Computed values

When hexagonal CsCdCO₃H (P6̄m2) is calculated with r2SCAN, the cell volume is 111.3 Å³ and the number of atoms in the cell is 7.

When trigonal Rh₂Ti₂V₂N₃ (P3̄m1) is calculated with OFR2, the volume of the unit cell (Z = 1) is 96.48 Å³.

We ran r2SCAN on orthorhombic MnFeGa (Pnma) and found that its unit cell volume is 158.4 Å³ and its number of formula units Z is 4.

We ran r²SCAN+SOC on tetragonal ZrNbBi (I4/mmm) and found that its unit cell volume is 269.1 Å³ and its number of formula units Z is 4.

When spinel ZnSc₂Se₄ is calculated with r2SCAN, the unit cell volume is 1331 Å³ and the number of formula units Z is 8.

We ran r2SCAN on Y5Fe4CoB5 (P4/n) and found that its unit cell volume (Z = 2) is 476.1 Å³.

We ran r2SCAN on orthorhombic Hf₃TiN₄ (Cmmm) and found that its unit cell volume is 178.3 Å³, its number of atoms in the cell is 16 and its volume per atom is 11.14 Å³.

We ran r2SCAN on cubic Pt₃Ga₇ (Im3̄m) and found that its volume of the unit cell is 681.2 Å³, its number of atoms in the cell is 40 and its volume per atom is 17.03 Å³.

We ran r2SCAN on NaMn2ScO6 (Pmc21) and found that its unit cell volume (Z = 2) is 192.2 Å³.

When orthorhombic MoRu₅ (Cmmm) is calculated with PBEsol, the cell volume V (12 atoms) is 164.2 Å³ and the volume per atom is 13.69 Å³.

We ran r²SCAN+U on hexagonal Na₅V₃F₁₂ (P6̄2m) and found that its unit cell volume is 244.6 Å³ and its number of formula units Z is 1.

When LaAlO3 (P3m1) is calculated with PBEsol, the unit cell volume (Z = 1) is 64.98 Å³.

When AuNi2IO6 (R3) is calculated with HSE06 (remark: doubtful), the unit cell volume (hexagonal axes, 30 atoms) is 353.0 Å³ and the volume per atom is 11.77 Å³.

When Sr2Sc2O5 (C2/m) is calculated with PBEsol, the conventional cell volume (Z = 2) is 260.6 Å³.

When orthorhombic LiNaAl₂Se₄ (Fmm2) is calculated with r2SCAN, the cell volume is 790.4 Å³ and the number of formula units Z is 4.

When MnFe5Al4 (Pmmm) is calculated with r2SCAN, the conventional cell volume (10 atoms) is 128.2 Å³.

When BaRuSb2 (Cmcm) is calculated with r²SCAN+rVV10, the unit cell volume (16 atoms) is 433.3 Å³ and the volume per atom is 27.08 Å³.

When cubic MoZn₇ (Fm3̄m) is calculated with r2SCAN, the conventional cell volume (Z = 4) is 458.2 Å³.

We ran r2SCAN on tetragonal CuAgBr₂ (P4̄m2) and found that its cell volume V is 104.5 Å³, its number of formula units Z is 1 and its volume per atom is 26.13 Å³.

We ran LDA on CuAu-type AgInS₂ and found that its unit cell volume is 92.10 Å³, its number of formula units Z is 1 and its volume per atom is 23.02 Å³.

We ran r2SCAN on tetragonal Ba₃LaCd₄ (P4/mmm) and found that its unit-cell volume (8 atoms) is 286.6 Å³.

We ran r2SCAN on tetragonal Ta₄CoNi (I422) and found that its unit cell volume is 184.4 Å³, its number of atoms in the cell is 12 and its volume per atom is 15.37 Å³.

When hexagonal EuTe (P6₃/mmc) is calculated with PBE, the unit cell volume is 283.0 Å³ and the number of formula units Z is 4.

We ran r2SCAN on orthorhombic TaNb (Pmm2) and found that its volume of the conventional unit cell is 144.2 Å³ and its number of formula units Z is 4.

We ran r2SCAN on monoclinic Mn₃GaN₃ (Cm) and found that its conventional cell volume (14 atoms) is 161.6 Å³.

We ran PET-OMAD-S (machine-learned potential) on monoclinic SrInClBr₂ (P2₁/m) and found that its unit-cell volume (Z = 2) is 326.6 Å³ and its volume per atom is 32.66 Å³.

When orthorhombic ErFe₃N₄ (Pnma) is calculated with r2SCAN, the unit cell volume is 395.8 Å³ and the number of formula units Z is 4.

We ran HSE06 on monoclinic Ta₉Sn₂Pb (C2/m) and found that its cell volume V (24 atoms) is 448.4 Å³.

When hexagonal Lu₃InN₂ (P6₃/mmc) is calculated with PBEsol, the unit cell volume (Z = 2) is 202.9 Å³ and the volume per atom is 16.90 Å³.

When tetragonal Hf₈Fe₃Ni (P422) is calculated with HSEsol, the conventional cell volume is 211.7 Å³, the number of atoms in the cell is 12 and the volume per atom is 17.64 Å³.

When hexagonal Hf₅CuPb₃ (P6₃/mcm) is calculated with r2SCAN, the cell volume is 380.3 Å³ and the number of atoms in the cell is 18.

When tetragonal MgPtCu₂ (P4/mmm) is calculated with PET-OMat-S (machine-learned potential), the unit cell volume (Z = 1) is 55.82 Å³.